MnZn3Se4 (P-43m, #215), temperature: 300 K / r2SCAN / frequency below which heat is carried in 100 nm grains (50%) 42 cm-1 / frequency below which heat is carried in 100 nm grains (90%) 103 cm-1